Q: What does r²SCAN+rVV10 with HSE06 band edges give for mercury-site thulium (Tm_Hg) in Mg2HgSe3 (space group Cc) (at the allowed chemical potentials that minimize its formation energy)?
A: The formation energy with Fermi level at valence band top (charge +1) is -0.27 eV, the formation energy with Fermi level at valence band top (charge 0) is 1.91 eV and the formation energy with Fermi level at valence band top (charge -1) is 4.37 eV.

Task: estimate the r²SCAN with HSE06 band edges result for an interstitial hydrogen atom (H_i) in AgCuAl2Se4 (space group I-42m) (at the allowed chemical potentials that minimize its formation energy).
Answer: formation energy with Fermi level at valence band top (charge +1) 1.04 eV and formation energy with Fermi level at valence band top (charge -1) 2.70 eV